First-principles data

[r2SCAN] rhombohedral Ba3CoFe2O9 (space group R-3m): unit cell volume (hexagonal axes) = 574.2 Å³, number of formula units Z = 3
[optB86b-vdW] 1T-titanium diselenide: cell volume V (3 atoms) = 64.44 Å³